## Hf3TaWReB4 (Pm)
r²SCAN results
magnetic moment: 0.00 Bohr magnetons per atom

## BaFeTeO6 (P312)
MACE-MPA-0 (machine-learned potential) results
elastic modulus C44: 27.64 GPa
VRH Poisson's ratio: 0.278
speed of sound (longitudinal, polycrystalline): 4.772 km s⁻¹
transverse wave speed cT in a polycrystalline solid: 2.648 km s⁻¹
θD from the mean sound velocity: 349.3 K

## ZnNi2O4 (I41/a), at 300 K
r2SCAN+U results
lattice thermal conductivity κL: 22 W/(m·K)
isotopically pure κph: 23 W/(m·K)
lattice thermal conductivity at a grain size of 100 nm: 11 W/(m·K)
lattice component of thermal diffusivity: 7.0 mm²/s
volumetric heat capacity at constant volume: 3.15 MJ/(m³ K)
heat-capacity-weighted phonon–phonon linewidth in per cent of frequency: 1.0

## TiNiCuAl (P63mc)
PET-OMat-S (machine-learned potential) results
Voigt–Reuss–Hill shear modulus: 60.09 GPa
isotropic Young's modulus in the Voigt–Reuss–Hill (VRH) scheme: 157.5 GPa
elastic modulus C11: 232.1 GPa
elastic modulus C12: 103.7 GPa
elastic modulus C13: 82.10 GPa
elastic modulus C33: 244.7 GPa

## LaRuNi (Imma)
r²SCAN results
unit cell dimension a: 5.076 Å
cell parameter along the b axis: 5.310 Å
unit-cell edge length c: 7.808 Å
mass density: 9.427 g/cc
mean nearest-neighbour distance: 2.736 Å

## CoCuP (P4/nmm)
r²SCAN results
unscreened plasma energy of the conduction electrons: 4.38 eV
smallest eigenvalue of the unscreened plasma frequency tensor: 3.56 eV
energy of the lowest-lying plasmon: 19.89 eV
−ε′/ε″ (633 nm): 0.20
solar absorptance of an opaque sample: 47 %
daylight transmission at 10 nm thickness: 34 %

## Ba2PdAl3 (P63/mmc)
r²SCAN results
electron occupation of the 5p subshell per barium atom: 5.9
occupied Ba 5p band center relative to the Fermi level: -13.81 eV
electron occupation of the 4d subshell per palladium atom: 9.4
occupied Pd 4d band center relative to the Fermi level: -3.20 eV
electron occupation of the 3p subshell per aluminum atom: 2.5
occupied Al 3p band center relative to the Fermi level: -2.12 eV

## cubic Mn-I boracite (Mn3B7O13I)
r2SCAN+U results
G-modulus: 89.4 GPa
E-modulus: 226 GPa
Poisson's coefficient ν: 0.26
mass density: 4.09 g/cc
bulk modulus under hydrostatic loading: 159 GPa
A^U: 0.23